Within r²SCAN, TiLuO3Cl (space group C2/m, No. 12) is found to have an average on-site IFC (Lu) of 223 N/m, an average on-site IFC (Ti) of 360 N/m, an average on-site IFC (O) of 221 N/m and an average on-site IFC (Cl) of 72 N/m.

CrCaBaF7 (space group P2/c, No. 13) was studied in r2SCAN+U, where its average on-site IFC (Ba) equals 90 N/m, its average on-site IFC (Ca) equals 141 N/m, its average on-site IFC (Cr) equals 487 N/m and its average on-site IFC (F) equals 115 N/m.

SnCdSbAs (space group I212121, No. 24) was studied in r2SCAN+rVV10, where its average on-site IFC (Cd) equals 82 N/m, its average on-site IFC (Sn) equals 146 N/m, its average on-site IFC (Sb) equals 133 N/m and its average on-site IFC (As) equals 130 N/m.

Within r²SCAN, half-Heusler CuMgSb is found to have an average on-site IFC (Mg) of 65 N/m, an average on-site IFC (Cu) of 87 N/m and an average on-site IFC (Sb) of 122 N/m.

Al(OH)2I·2H2O (space group C2/c) was studied in r2SCAN+rVV10, where its average on-site IFC (Al) equals 367 N/m, its average on-site IFC (O) equals 534 N/m, its average on-site IFC (H) equals 265 N/m and its average on-site IFC (I) equals 36 N/m.

PbNiY (space group Pnma, No. 62) was studied in r²SCAN, where its average on-site IFC (Y) equals 88 N/m, its average on-site IFC (Ni) equals 73 N/m and its average on-site IFC (Pb) equals 137 N/m.

Within r²SCAN, ZrS2 (space group Fd-3m, No. 227) is found to have an average on-site IFC (Zr) of 168 N/m and an average on-site IFC (S) of 123 N/m.

vacancy-ordered double perovskite Cs2TeBr6 (space group Fm-3m) was studied in r2SCAN+rVV10, where its average on-site IFC (Cs) equals 20 N/m, its average on-site IFC (Te) equals 180 N/m and its average on-site IFC (Br) equals 48 N/m.